Calculated properties

trigonal Co3Pd2Pt3 in P3m1, trigonal
functional: DFT (PBEsol)
unit-cell volume: 107.9 Å³
number of formula units Z: 1
volume per atom: 13.49 Å³

trigonal RuPo2 in P31m, trigonal
functional: r2SCAN+rVV10
conventional cell volume: 238.6 Å³
number of atoms in the cell: 9

C11b TaNi2
functional: DFT (PBEsol)
volume of the conventional unit cell (6 atoms): 76.62 Å³

orthorhombic lanthanum gallate
functional: HSE06 hybrid DFT
conventional cell volume: 236.0 Å³
number of atoms in the cell: 20

Pb4P2S5Te2 in R-3m
functional: rev-vdW-DF2
unit cell volume (hexagonal axes, 39 atoms): 982.1 Å³

HfPd2Cu in P4/mmm
functional: DFT (PBEsol)
unit cell volume (4 atoms): 60.73 Å³
volume per atom: 15.18 Å³

NbV4Pd5 in P4/mmm
functional: BEEF-vdW
cell volume: 148.2 Å³
number of atoms in the cell: 10

hexagonal LaHgSi in P63/mmc, hexagonal
functional: DFT-LDA
cell volume V: 141.1 Å³
number of atoms in the cell: 6

ScAuSe2 in R-3m
functional: SevenNet-0 (machine-learned potential)
unit cell volume (hexagonal axes, Z = 3): 329.5 Å³

Ru9Ni in P-6m2
functional: GFN1-xTB (tight binding)
cell volume: 140.1 Å³
number of atoms in the cell: 10

C15 PuAl2
functional: MACE-MPA-0 (machine-learned potential)
remark: not the ground state
unit cell volume (24 atoms): 481.0 Å³

W2Se3Te in P3m1
functional: rev-vdW-DF2
cell volume: 130.4 Å³
number of formula units Z: 1